Computed values

NiRuF<sub>5</sub> (C2/c, No. 15) was studied in DFT-HSE06, where its magnitude of the largest Ni magnetic moment within atomic spheres equals 1.73 Bohr magnetons and its magnitude of the largest Ru magnetic moment within atomic spheres equals 0.64 Bohr magnetons.
LaRuO4F (#12) was studied in DFT-HSE06, where its magnitude of the largest Ru magnetic moment within atomic spheres equals 0.79 Bohr magnetons and its magnitude of the largest O magnetic moment within atomic spheres equals 0.19 Bohr magnetons.